Sc2Zr5GeSe14 (P-1) was studied in r2SCAN meta-GGA, where its conventional cell volume equals 583.7 Å³, its number of formula units Z equals 1 and its volume per atom equals 26.53 Å³. Cu₃ScO₃ (I4₁32, #214) was studied in r2SCAN meta-GGA, where its unit-cell volume equals 814.8 Å³, its number of atoms in the cell equals 56 and its volume per atom equals 14.55 Å³. Within PET-OMat-S (machine-learned potential), HgInGaSe₄ (C2, #5) is found to have a unit cell volume of 400.3 Å³ and a number of formula units Z of 2. HfNb₃N₄ (Pm3̄m, #221) was studied in DFT (PBE), where its unit cell volume (Z = 1) equals 88.01 Å³.